DFT results

| compound | symmetry | system | functional | remark | result |
|---|---|---|---|---|---|
| O<sub>3</sub>SnSr | Cmcm | point defect Al<sub>Sn</sub>, in the growth that favours it most | r2SCAN with HSE06 band edges | further charges may be stable | formation energy (charge +2, Fermi level at VBM) 0.61 eV; formation energy (charge 0, Fermi level at VBM) 2.08 eV; formation energy (charge -1, Fermi level at VBM) 3.78 eV |
| rock-salt BaTe | Fm-3m | point defect Ba<sub>i</sub>, in the growth that favours it most | r2SCAN+rVV10 with HSE06 band edges | further charges may be stable | formation energy (charge +2, Fermi level at VBM) -1.14 eV; formation energy (charge +1, Fermi level at VBM) 0.93 eV |
| C<sub>2</sub>CaN<sub>2</sub>S<sub>2</sub> | C2/c | point defect F<sub>S</sub>, in equilibrium with the phases into which the crystal would decompose | r2SCAN with HSE06 band edges | further charges may be stable | formation energy (charge +1, Fermi level at VBM) 2.21 eV; formation energy (charge -1, Fermi level at VBM) 3.96 eV |
| AsMg<sub>2</sub>P<sub>3</sub>Si<sub>2</sub> | C2 | point defect Li<sub>Mg</sub>, in the growth that favours it most | r2SCAN with HSE06 band edges | - | formation energy (charge +1, Fermi level at VBM) 2.03 eV; formation energy (charge 0, Fermi level at VBM) 1.48 eV; formation energy (charge -1, Fermi level at VBM) 1.64 eV |
| Ag<sub>4</sub>K<sub>2</sub>S<sub>3</sub> | C2/m | point defect F<sub>S</sub>, site 4i at 0.35 0 0.46, in the growth that favours it most | r2SCAN with HSE06 band edges | further charges may be stable | formation energy (charge +1, Fermi level at VBM) 0.76 eV; formation energy (charge 0, Fermi level at VBM) 1.61 eV; formation energy (charge -1, Fermi level at VBM) 2.30 eV |
| SrGaAlS4 | P4/nbm | Al vacancy, in the growth that favours it most | r2SCAN with HSE06 band edges | further charges may be stable | formation energy (charge -3, Fermi level at VBM) 9.01 eV |
| BiInTe<sub>2</sub> | R3m | point defect F<sub>Te</sub>, site 3a at 0 0 0.59, in the growth that favours it most | r2SCAN+rVV10 with HSE06 band edges | The perfect crystal gains by a distortion that a defect or a carrier set off in another calculation, so it is probably unstable at 0 K, and these numbers are for the undistorted form | formation energy (charge +1, Fermi level at VBM) 0.95 eV; formation energy (charge 0, Fermi level at VBM) 0.72 eV; formation energy (charge -1, Fermi level at VBM) 0.72 eV |
| As1 Na1 O9 W2 | P2_12_12_1 | As vacancy, in the growth that favours it most | r2SCAN with HSE06 band edges | further charges may be stable | formation energy (charge +1, Fermi level at VBM) 4.29 eV; formation energy (charge 0, Fermi level at VBM) 5.65 eV; formation energy (charge -1, Fermi level at VBM) 7.26 eV; formation energy (charge -2, Fermi level at VBM) 9.31 eV; formation energy (charge -3, Fermi level at VBM) 11.54 eV |